Simulation summary

[r2SCAN] Mn2PtB2 [Cmmm] (remark: other calculations of this phase find no net moment): magnetic moment per formula unit = 6.90 μB
[r2SCAN+rVV10] Ti3AuSb5 [Pnma] (remark: the magnetic order is undecided): magnetic moment per formula unit = 0.00 μB
[r2SCAN] magnesium orthostannate (Mg2SnO4) [Cmmm]: magnetic moment per formula unit = 0.00 μB
[r2SCAN] Pd4Cu5 [I4/mmm]: magnetic moment per formula unit = 0.00 μB
[r2SCAN] cubic strontium zirconium trioxide: magnetic moment per formula unit = 0.00 μB
[r2SCAN] IrSi2 [Cmce]: magnetic moment per formula unit = 0.00 μB
[r2SCAN+rVV10] Li3TaSe4 [P-43m]: magnetic moment per formula unit = 0.00 μB
[r2SCAN] CaLaNi4 [F-43m]: magnetic moment per formula unit = 0.00 μB
[r2SCAN] AuInHfO5 [P21]: magnetic moment per formula unit = 0.00 μB
[r2SCAN] Sr6ZrSe8 [Fm-3m]: magnetic moment per formula unit = 0.00 μB
[r2SCAN] Sc2Ti3Ni4CuSn4Sb [Imm2]: magnetic moment per formula unit = 0.00 μB
[r2SCAN] PbPtTe [Pca21]: magnetic moment per formula unit = 0.00 μB
[HSE06] Co2AgAl [P3m1] (remark: another spin order may be lower): magnetic moment per formula unit = 4.13 μB
[r2SCAN] Sr2Ca7 [P-62m]: magnetic moment per formula unit = 0.81 μB
[vdW-DF2] CsCl-type plutonium monosulphide (remark: another spin order may be lower): magnetic moment per formula unit = 5.98 μB
[r2SCAN] Ba16Zr3Ti12IrO48 [R3m] (remark: the magnetic order is undecided): magnetic moment per formula unit = 1.00 μB
[r2SCAN] Pt5Si2 [P4/mmm]: magnetic moment per formula unit = 0.00 μB
[r2SCAN+U] vanadium(III) oxyfluoride (VOF) [Ama2]: magnetic moment per formula unit = 2.00 μB
[PBEsol] SmNiFeGa2 [I-4m2] (remark: not the ground state): magnetic moment per formula unit = 7.17 μB
[r2SCAN] CrWO4 [Cmmm]: magnetic moment per formula unit = 0.00 μB
[r2SCAN+rVV10] NaMgB13C [Ima2]: magnetic moment per formula unit = 0.00 μB
[r2SCAN+rVV10] Ba4Bi3SnO12 [R-3]: magnetic moment per formula unit = 0.00 μB
[r2SCAN+rVV10] PbNbNBr4 [C2]: magnetic moment per formula unit = 0.00 μB
[BLYP] HfVO4 [Cmmm] (remark: other calculations of this phase find no net moment): magnetic moment per formula unit = 1.00 μB
[r2SCAN+U] dibarium ferrite (Ba2Fe2O5) [Pbam]: magnetic moment per formula unit = 0.00 μB
[r2SCAN] Gd3CoAl3Ge2 [P-62m]: magnetic moment per formula unit = 0.00 μB
[PBEsol] CoRuNi2Cu8 [I4/mmm] (remark: another spin order may be lower): magnetic moment per formula unit = 2.77 μB
[r2SCAN] BaLaPd2 [P4/mmm]: magnetic moment per formula unit = 0.00 μB
[r2SCAN] LuIrGe2 [Cmcm]: magnetic moment per formula unit = 0.00 μB
[r2SCAN] Os4TlSb12 [Im-3]: magnetic moment per formula unit = 0.00 μB
[PBEsol] MnFeAl2 [Fm-3m]: magnetic moment per formula unit = 2.62 μB
[r2SCAN] Mg3TaON3 [R3m]: magnetic moment per formula unit = 0.00 μB